First-principles data

When CaTl2Pb (P4/mmm) is calculated with DFT-PBEsol, the unit-cell volume (Z = 1) is 110.4 Å³ and the volume per atom is 27.61 Å³.
When Ti3Cu4Ge2 (No. 189) is calculated with DFT-r2SCAN, the unit-cell volume is 125.9 Å³ and the number of atoms in the cell is 9.
We ran r²SCAN+D3(BJ) on InAlSbAs (Pmm2) and found that its unit-cell volume (4 atoms) is 112.8 Å³.
We ran MACE-MPA-0 (machine-learned potential) on Mn2Ni3Cu (P4/mmm) and found that its unit-cell volume (6 atoms) is 73.01 Å³.
We ran DFT-r2SCAN on Fe3Pt5Co2 (P2/m) and found that its unit-cell volume (10 atoms) is 137.4 Å³ and its volume per atom is 13.74 Å³.
We ran DFT-PBEsol on Ti2IrB2 (No. 127) and found that its unit-cell volume (10 atoms) is 108.9 Å³.
When Sc2AlN3 (No. 63) is calculated with DFT-HSE06, the unit-cell volume is 249.5 Å³ and the number of formula units Z is 4.
We ran DFT-HSE06 on half-Heusler NaZnSb and found that its unit-cell volume is 281.3 Å³ and its number of atoms in the cell is 12.
When Sr2Mn2Co4Ni4Be3Si3As4 (No. 139) is calculated with DFT-r2SCAN, the unit-cell volume (44 atoms) is 619.5 Å³ and the volume per atom is 14.08 Å³.
When Li2Ba2ZrS5 (No. 12) is calculated with BEEF-vdW, the unit-cell volume (Z = 2) is 474.9 Å³ and the volume per atom is 23.75 Å³.
We ran rev-vdW-DF2 on Sr2TeBr2 (R-3m) and found that its unit-cell volume (hexagonal axes) is 551.7 Å³ and its number of atoms in the cell is 15.
We ran DFT-PBEsol on MgTaRh2 (No. 139) and found that its unit-cell volume is 120.1 Å³ and its number of formula units Z is 2.